{"formula": "rutile hafnium oxide", "sg": "P4_2/mnm, No. 136", "xc": "LDA", "unit-cell volume [Å³]": 72.37, "number of atoms in the cell": 6}
{"formula": "SnInI3", "sg": "R-3, No. 148", "xc": "r²SCAN+rVV10", "unit-cell volume (hexagonal axes, 30 atoms) [Å³]": 1302}
{"formula": "ScBiSTe2", "sg": "R3m, No. 160", "xc": "PBE+D3(BJ)", "unit-cell volume (hexagonal axes) [Å³]": 411.9, "number of formula units Z": 3}
{"formula": "Al3B5N5P3", "sg": "Cm, No. 8", "xc": "r²SCAN+D3(BJ)", "unit-cell volume (32 atoms) [Å³]": 346.0, "volume per atom [Å³]": 10.81}